Calculated properties

Pd2BaS4 (P21/m); DD-r²SCANH with spin-orbit coupling; DD-r2SCANH minimum direct gap minus fundamental gap: 0.18 eV